Calculated properties

r2SCAN predicts that Hf3Mn2Ag in P4/mmm, #123 has a unit-cell edge length a of 3.158 Å, a cell length c of 10.17 Å, a ρ of 12.33 g/cm3, a ⟨dNN⟩ of 2.730 Å, a distance from hafnium to the closest atom in its first coordination shell of 2.650 Å and a distance from hafnium to the furthest atom in its first coordination sphere of 3.158 Å. r2SCAN shifted to the HSE06 gap gives Rb2GdGaSi4O12 in C2/c, #15 an energy at which direct absorption first reaches 1 per micrometre of 6.51 eV, a theoretical absorption threshold measured from the band-gap energy of 0.61 eV, an energy at which direct absorption first reaches 10 per micrometre of 7.78 eV, a direct absorption coefficient at 589 nm of 0.00 per μm and a photovoltaic efficiency limit of a 0.5 μm film from direct optical transitions of 0.0 %. r2SCAN + SOC gives holes in CuGa2AsS2 in I-4m2 (remark: The undoped crystal's own electrons and holes change the coefficient by 10 μV/K or more up to 10¹⁹ per cm³ at 600 K and up to 10¹⁹ at 900 K, and the second set's often at heavier doping and lower temperature too. Those values, of which some even have their sign reversed, hang on the gap, and on giving electrons and holes the same relaxation time. r2SCAN usually makes a gap too narrow. HSE06 gives these bands a gap of 1.14 eV) a maximum S²σ/τ at 300 K of 13 ×10¹⁰ W/(m K² s), a maximum S²σ/τ at 600 K of 36 ×10¹⁰ W/(m K² s) and a maximum S²σ/τ at 900 K of 56 ×10¹⁰ W/(m K² s). r2SCAN+rVV10 shifted to the HSE06 gap gives SrSnS2 in P21/c, #14 a RI (long-wavelength limit) of 2.76, an ε_inf of 7.61, a n at 589 nm of 3.38, an optical anisotropy Δn in the long-wavelength limit of 0.066, a Δn(589 nm) of 0.322 and an energy at which direct absorption first reaches 1 per micrometre of 2.04 eV.